Computed values

1. orthorhombic C6H12Cl4Hg2N4 (space group Fddd, no. 70): DFT-HSE06 calculated E_g 3.75 eV
2. hexagonal GaMnS7Sm3 (space group P6_3, no. 173), absolute temperature 600 K: DFT-r2SCAN κ_ph 1.0 W m⁻¹ K⁻¹, κ_L (isotopically pure) 1.0 W m⁻¹ K⁻¹, lattice thermal conductivity of a polycrystal with 100 nm grains 0.84 W m⁻¹ K⁻¹, phonon thermal diffusivity D_ph 0.54 mm²/s, ρc_v 1.87 MJ/(m³ K), anharmonic phonon linewidth as a percentage of phonon frequency (weighted by heat capacity) 5.3
3. rock-salt MgO(100) on top of bcc Nb(100): r2SCAN+rVV10 (remark: this method missed its lab check) bulk static ε_r of the film material along the surface normal 9.38, bulk high-frequency dielectric constant of the film material along the film normal 3.01
4. monoclinic Br8Co2Pu (space group C2/m, no. 12): r2SCAN+U+rVV10 b-axis hole mass m_h,b 0.89 m₀, m_h at 2° to the (100) plane normal 5.9 m₀, effective hole mass along a direction tilted 2° from the c axis 39 m₀
5. tetragonal Cd2GeP4Si (space group I-4, no. 82), Al_Ge, at the allowed chemical potentials that minimize its formation energy: r2SCAN with HSE06 band edges defect formation energy ΔH_D,q (q = +1, E_F = E_V) 1.11 eV, defect formation energy ΔH_D,q (q = 0, E_F = E_V) 1.03 eV, defect formation energy ΔH_D,q (q = -1, E_F = E_V) 1.06 eV
6. orthorhombic MgPd5 (space group Cmmm, no. 65), pressure: 4.5 GPa: DFT-HSE06 lowest zone-centre optic mode frequency (negative when imaginary) 119.1 cm^-1
7. tetragonal Ca2In8Ni (space group P4/mmm, no. 123): DFT-r2SCAN shear modulus G 27.5 GPa, elastic modulus 70.1 GPa, Poisson's ratio 0.27, density ρ 6.73 g cm⁻³, bulk modulus (K) 51.8 GPa, Ranganathan–Ostoja-Starzewski anisotropy index 0.02
8. Fe3B7O13Cl (space group R3c), at 600 K: r2SCAN+U cubic anharmonicity of the forces at classical thermal amplitudes as a percentage of the harmonic term 15, percentage of the inverse lifetime of heat-carrying phonons due to four-phonon collisions 7, wave-like tunneling share of κ_L in percent 21
9. Ti2NbGe6, (001) film, about 14 Å thick ({0001} on the underlying hexagonal axes), with Hf for the outermost Ti: HISS calculated E_g 0.00 eV
10. rhombohedral Al31CuO48 (space group R3, no. 146): DFT-r2SCAN bulk elastic modulus 254 GPa
11. monoclinic NOSb (space group Cc, no. 9), ε_biax = +1% in the (001) plane, all other strains zero: MS2 calculated direct gap E_g,dir 2.068 eV
12. monoclinic Ag2GeHgS3Te (space group Cm, no. 8), mobile holes (h⁺): r2SCAN with spin–orbit coupling (remark: The undoped crystal's own electrons and holes change the coefficient by 10 μV/K or more up to 10¹⁸ per cm³ at 300 K, up to 10¹⁹ at 600 K and up to 10²⁰ at 900 K, and the second set's often at heavier doping and lower temperature too. Those values, of which some even have their sign reversed, hang on the gap, and on giving electrons and holes the same relaxation time. r2SCAN usually makes a gap too narrow. HSE06 gives these bands a gap of 0.80 eV) 600 K Seebeck coefficient when doped to 1e+18 carriers per cubic centimeter -86 μV/K, 600 K Seebeck coefficient when doped to 1e+19 carriers per cubic centimeter 318 μV/K, 600 K Seebeck coefficient when doped to 1e+20 carriers per cubic centimeter 274 μV/K, 600 K Seebeck coefficient when doped to 1e+21 carriers per cubic centimeter 97 μV/K
13. trigonal yttrium chloride (space group P-31c, no. 163): r2SCAN+rVV10 energy above the convex hull 29 meV/atom, cohesive energy 4.75 eV/atom, density ρ 2.71 g cm⁻³ [lab value: YCl3 (C2/m): cohesive energy 4.64 eV per atom (heats of formation), density 2.67 g/cm³]
14. BaCa2Ag (space group Immm): DFT-r2SCAN heat of formation -0.11 eV/atom
15. BaNi2SnSb (space group P4/nmm): DFT-r2SCAN L* 67, a* (CIELAB colour) 8, colour coordinate b* 9, CIE 1976 a,b chroma 13
16. tetragonal FeNb6Ru (space group I4/mmm, no. 139): DFT-r2SCAN maximum local spin magnetic moment μ_spin within a sphere 2.29 μ_B